Calculated properties

## Hf-Mn-Pd compound Hf4MnPd (P4/mmm)
r²SCAN + spin-orbit coupling results
orbital moments (spins along c, Mn): -0.069 μB
orbital moments (spins along c, Pd): -0.001 μB
orbital moments (spins along a, Pd): 0.005 μB

## Y2CoC4 (Ibam)
r²SCAN + spin-orbit coupling results
orbital moments (spins along c, Co): 0.019 μB